DFT results

NbS (space group P3m1, #156), Pd on the Nb site, 1 out of 18; MACE-MPA-0 (machine-learned potential); energy of substitution: 1.63 eV
NaAg2AlF6 (space group R-3), Pb substituting for Na, 1 in 4; PBEsol; energy of substitution: 2.97 eV
Cs4AuHCl2 (space group P2/m, #10), Br on the Cl site (site 1 of 2), 1 out of 8; PBEsol; energy of substitution: 0.21 eV
alpha-Zn3V2O8, Re on the vanadium site, 1 out of 4; LAK (remark: doubtful: it includes the strain energy of another functional's geometry); energy of substitution: 4.42 eV
ZrTiMoIr (space group F-43m, #216), Mn on the Ti site, 1 out of 8; PET-OMat-S (machine-learned potential); energy of substitution: 1.42 eV
Th3P4-type Pa3As4, P on the As site, 1 out of 16; r²SCAN; energy of substitution: -0.28 eV
Mg2NiCu (space group Fm-3m, #225), Au on the Cu site, 1 out of 8; LAK (remark: doubtful: it includes the strain energy of another functional's geometry); energy of substitution: -0.85 eV
FeSb4 (space group C2, #5), Pt on the Fe site, 1 out of 6; r²SCAN; energy of substitution: -1.16 eV
ordered Hg0.5Zn0.5S0.75Se0.25 (space group Cm, #8), Br on the Se site, 1 out of 4; BLYP (remark: doubtful: it includes the strain energy of another functional's geometry); energy of substitution: 0.39 eV
CuBC4N4 (space group P-43m, #215), Hf on the Cu site, 1 out of 4; SCAN+rVV10 (remark: doubtful: it includes the strain energy of another functional's geometry); energy of substitution: 0.63 eV
ScAgTiS4 (space group Imma, #74), Sb on the Ti site, 1 out of 4; r2SCAN+D3(BJ)-ATM; energy of substitution: 3.86 eV
La4Cu2O (space group I4/mmm), S substituting for O, 1 in 5; HSE06; energy of substitution: 2.31 eV